First-principles data

HSEsol run on Pb3ZnSTe3 (Amm2), (110) surface, 10.3 Å film finished: calculated lowest direct band-gap energy E_dir = 1.580 eV
vdW-DF3-opt1 run on BeCaO2 (I-42d), +0.5% biaxial strain in the (001) plane finished: calculated lowest direct band-gap energy E_dir = 4.806 eV